Computed values

According to DFT-r2SCAN, NiRhPdPt (space group I-4m2) has a calculated band gap in the presence of spin-orbit coupling of 0.00 eV.